Calculated properties

At the r2SCAN meta-GGA level, tricalcium tungstate (Ca3WO6) (space group R-3) shows a clamped-ion dielectric permittivity ε(∞) of 3.72, an ε_ionic of 9.86, a n of 1.93, a birefringence of 0.038, a sub-bandgap reflectance of 0.101 and an electronic polarisability of 15.7 Å³ per formula unit. According to r2SCAN meta-GGA, MnPt5Si (space group P4/mmm) has a dielectric loss factor ε″ at 633 nm wavelength of 30. At the r2SCAN meta-GGA level, SrNaP (space group Pnma) shows a volumetric mass density of 3.08 g/cc, a formation energy with respect to competing phases of 8 meV atom⁻¹ and a cohesive energy of 3.07 eV atom⁻¹. At the r²SCAN+rVV10 level, Sn3Se3S (space group P21/m) shows a monolayer electron affinity of 4.63 eV, a monolayer thickness t (top to bottom atomic plane) of 7.40 Å, a layer-to-layer distance in the crystal of 8.79 Å and a d_min (interlayer, atom to atom) of 3.28 Å. At the r2SCAN meta-GGA level, FeHf6As2 (space group P-62m) shows a DOS at the Fermi level of 0.57 per eV per atom. At the r²SCAN+U level, NiSr2F7 (space group P2_1/c) shows a valence band effective density of states Nv at 300 K of 5.6e+20 cm⁻³, a ΔE to next VB (same spin) of 0.00 eV and an energy spacing ΔE between the α- and β-spin valence-band tops of 0.58 eV. According to r2SCAN meta-GGA, AlCu2Y5 (space group I4/mcm) has a μ_Al of 0.05 μ_B. According to PBE0, MgPbF4 (space group Cmc2_1) has a static dielectric constant κ of 31. At the r²SCAN+rVV10 shifted to the HSE06 gap level, Cs2TeI2Br4 (space group I4/mmm) shows a calculated absorption threshold measured from the band-gap energy of 0.53 eV, a direct-transition absorption onset at α = 10 × 10⁴ cm⁻¹ of 2.56 eV, a direct optical absorption coefficient α at λ = 589 nm of 0.00 per μm and a η_max of an ideal 0.5 μm thick solar cell (direct transitions only) of 9.8 %. At the r2SCAN meta-GGA level, Al5In3O12 (space group Ia-3d) shows an indium 5s occupation number per atom of 0.5, a DOS-weighted average of E − E_VBM over occupied In 5s states of -4.74 eV, an indium 5p occupation number per atom of 0.7, a DOS-weighted average of E − E_VBM over occupied In 5p states of -3.01 eV, an aluminum 3p occupation number per atom of 0.7 and a DOS-weighted average of E − E_VBM over occupied Al 3p states of -3.38 eV. According to HSE06 hybrid DFT, a Sr2LiNH2(101) slab (space group Pnma) (SrH-terminated, with H beneath, from the bulk band edges) has an E_vac − E_CBM of 0.8 eV. According to r2SCAN meta-GGA, GaZn2Au2Ca (space group P-3m1) has a bulk modulus B of 71 GPa.